Computed values

According to r²SCAN+rVV10, rock-salt magnesium telluride has a magnetic moment per formula unit of 0.00 μB.
At the LDA level, Mn6In2CN (space group P4/mmm) (remark: another spin order may be lower) shows a magnetic moment per formula unit of 6.98 μB.
According to r2SCAN, scandium zirconium nitride (Sc2Zr3N4) (space group P-3m1) (remark: the magnetic order is undecided) has a magnetic moment per formula unit of 0.42 μB.
According to r2SCAN, barium palladium germanide (BaPd4Ge4) (space group I422) has a magnetic moment per formula unit of 0.00 μB.
At the r²SCAN+U level, Sr2Pb2CePrCu3O10 (space group Cm) (remark: 4f moments left out) shows a magnetic moment per formula unit of 0.00 μB.
According to r2SCAN, BaPr2ZnS5 (space group I4/mcm) (remark: 4f moments left out) has a magnetic moment per formula unit of 0.00 μB.
According to r2SCAN, strontium nickel copper silicide (SrNiCuSi) (space group R3m) has a magnetic moment per formula unit of 0.00 μB.
At the LDA level, Heusler MnFe2Si (remark: other calculations of this phase find no net moment) shows a magnetic moment per formula unit of 3.00 μB.
At the PBEsol level, Hf2Ti2Mn3Ir (space group Pmmm) (remark: another spin order may be lower) shows a magnetic moment per formula unit of 1.10 μB.
At the r2SCAN level, NaNi5Ge3 (space group Cmcm) shows a magnetic moment per formula unit of 0.00 μB.
According to r2SCAN, Mn6BP (space group C2) has a magnetic moment per formula unit of 0.00 μB.
According to r²SCANh, SrCu2Si2 (space group I4/mmm) has a magnetic moment per formula unit of 0.00 μB.